{"formula": "InSr2SbO6", "sg": "P2_1/c, No. 14", "case": "T = 600 K", "xc": "DFT-r2SCAN", "lattice thermal conductivity [W/(m·K)]": 2.2, "lattice thermal conductivity without isotope scattering [W/(m·K)]": 2.2, "lattice thermal conductivity at a grain size of 100 nm [W/(m·K)]": 1.9, "lattice thermal diffusivity α_L [mm²/s]": 0.74, "ρc_v [MJ/(m³ K)]": 2.91, "heat-capacity-weighted mean anharmonic linewidth relative to frequency (%)": 6.5}